First-principles data

Task: estimate the DFT (r2SCAN) result for B6TaTi2 (P6/mmm).
Answer: magnetic moment 0.00 μB per atom

Q: What does hybrid DFT (HSE06) give for Be on Ga's site next to a vacancy of As in zinc-blende GaAs (F-43m) (remark: shallow levels aren't counted)?
A: The highest stable charge is 2 e.

Q: What does DFT (r2SCAN) give for RuY10Zn3 (P6_3/mmc)?
A: The mean Bader charge (Ru) is -3.03 e and the mean Bader charge (Zn) is -1.90 e.

Q: What does hybrid DFT (HSE06) give for Al4SiO8 (C2/m) (-1.2% biaxial strain in the (001) plane)?
A: The theoretical band gap is 6.85 eV.
Experimentally, unstrained Al4SiO8 (mullite, Pbam) has a band gap of 7.7 eV (single crystal, electron energy loss).